DFT results

r2SCAN+rVV10 gives Pb₂Ti₄O₉F₂ [C2/m, monoclinic] a volume of the conventional unit cell (34 atoms) of 418.2 Å³.